[linear response in r2SCAN] tetragonal Zr4In5 intermetallic in No. 139: electron-phonon mass enhancement parameter λ = 1.02
[linear response in r2SCAN] orthorhombic ScRh3Ga2 intermetallic in No. 65: electron-phonon mass enhancement parameter λ = 0.29
[linear response in r2SCAN] orthorhombic scandium zirconium nitride Sc3ZrN4 in No. 65: electron-phonon mass enhancement parameter λ = 0.28
[linear response in r2SCAN] orthorhombic Ti3Ga2Al3 intermetallic in No. 47: electron-phonon mass enhancement parameter λ = 0.22